tetragonal AlInAg2Te4 (I-4, tetragonal), Vac_Al center | r2SCAN+rVV10 with HSE06 band edges | unpaired electrons (charge 0): 1 | unpaired electrons (charge -1): 0.00 | unpaired electrons (charge -2): 1 | unpaired electrons (charge -3): 0.00
SrGa2O4 (P21), Ga vacancy, site 2a at 0.29 0.33 0.81 | r2SCAN with HSE06 band edges | unpaired electrons (charge +3): 0.00 | unpaired electrons (charge +2): 1 | unpaired electrons (charge +1): 0.00 | unpaired electrons (charge 0): 1 | unpaired electrons (charge -1): 0.00 | unpaired electrons (charge -2): 1
hexagonal Al2CuAgO4 (P-6m2, hexagonal), Vac_O center, 2g (0, 0, 0.18) | r2SCAN with HSE06 band edges (remark: further charges may be stable) | unpaired electrons (charge +2): 0.00 | unpaired electrons (charge +1): 1 | unpaired electrons (charge 0): 0.00
tetragonal Sn2RuNiNb2 (I-42d, tetragonal), Vac_Sn center | r2SCAN with HSE06 band edges (remark: further charges may be stable) | unpaired electrons (charge +2): 0.00 | unpaired electrons (charge +1): 1 | unpaired electrons (charge 0): 2
orthorhombic Ca2SrTe3 (Immm, orthorhombic), Li_Sr center | r2SCAN+rVV10 with HSE06 band edges (remark: further charges may be stable) | unpaired electrons (charge 0): 1 | unpaired electrons (charge -1): 0.00
monoclinic Nb2SrO6 (P2_1/c, monoclinic), F_O center, site multiplicity 4, Wyckoff letter e, coordinates 0.25 0.14 0.37 | r2SCAN with HSE06 band edges (remark: further charges may be stable) | unpaired electrons (charge +1): 0.00 | unpaired electrons (charge 0): 1
tetragonal WCaO4 (I4_1/a, tetragonal), F_O center | r2SCAN with HSE06 band edges (remark: further charges may be stable) | unpaired electrons (charge +1): 0.00 | unpaired electrons (charge 0): 1
La3AgSiSe7 (P63), Zr on La's site | r2SCAN with HSE06 band edges | unpaired electrons (charge +1): 0.00 | unpaired electrons (charge 0): 1
Ca3Al3NbSi2O14 (P321), Ti on Nb's site | r2SCAN with HSE06 band edges (remark: further charges may be stable) | unpaired electrons (charge 0): 1 | unpaired electrons (charge -1): 0.00
monoclinic Mg3Te2Se (Cc, monoclinic), Li_Mg center, site 4a: 0 0.07 0 | r2SCAN+rVV10 with HSE06 band edges (remark: further charges may be stable) | unpaired electrons (charge 0): 1 | unpaired electrons (charge -1): 0.00
orthorhombic ScSbTe3 (Pnma, orthorhombic), Sb_Te center, Wyckoff site 4c, atomic coordinates 0.29, 0.25, 0.21 | r2SCAN+rVV10 with HSE06 band edges | unpaired electrons (charge 0): 1 | unpaired electrons (charge -1): 0.00
monoclinic Mg3Se2S (Cc, monoclinic), N_Se center, site 4a: 0.38 0.25 0.63 | r2SCAN+rVV10 with HSE06 band edges | unpaired electrons (charge 0): 1 | unpaired electrons (charge -1): 0.00
Cs2LiAl3F12 (R-3m), Ba on Cs's site | r2SCAN with HSE06 band edges | unpaired electrons (charge +1): 0.00 | unpaired electrons (charge 0): 1
trigonal Bi2SrO6 (P-31m, trigonal), O_i center | r2SCAN with HSE06 band edges | unpaired electrons (charge +3): 1 | unpaired electrons (charge +2): 0.00 | unpaired electrons (charge +1): 1 | unpaired electrons (charge 0): 0.00
CdAs2 (I4122), Sn on As's site | r2SCAN+rVV10 with HSE06 band edges (remark: further charges may be stable) | unpaired electrons (charge 0): 1 | unpaired electrons (charge -1): 0.00
LaTmO3 (Pnma), O vacancy, site 4c at 0.45 0.25 0.62 | r2SCAN with HSE06 band edges (remark: further charges may be stable) | unpaired electrons (charge +2): 0.00 | unpaired electrons (charge +1): 1 | unpaired electrons (charge 0): 0.00 | unpaired electrons (charge -1): 1 | unpaired electrons (charge -2): 2